Compound & Case & Method & Transport effective mass along the a axis at room temperature [m_e] & Conductivity effective mass m*σ along c (T = 300 K) [m_e] \\
\hline
ilmenite-type calcium tin oxide & electron transport & PBEsol on HSE06 bands & 0.37 & 0.46 \\